Calculated properties

Task: estimate the DFT-PBEsol result for CuPtPd<sub>4</sub>Au<sub>2</sub> (space group I4/mmm, tetragonal).
Answer: unit cell volume 237.3 Å³ and number of atoms in the cell 16

Task: estimate the DFT-r2SCAN result for Si<sub>3</sub>O<sub>4</sub>Br<sub>2</sub>Cl<sub>2</sub> (space group I-4, tetragonal).
Answer: unit cell volume (Z = 4) 1198 Å³

Q: What does PET-OMat-S (machine-learned potential) give for SrPbTi<sub>2</sub>S<sub>6</sub> (space group P4/mmm, tetragonal)?
A: The unit cell volume is 218.2 Å³ and the number of atoms in the cell is 10.

Q: What does r²SCAN+rVV10 give for C<sub>15</sub>H<sub>15</sub>NO<sub>5</sub> (space group P-1, triclinic)?
A: The unit cell volume is 644.4 Å³ and the number of formula units Z is 2.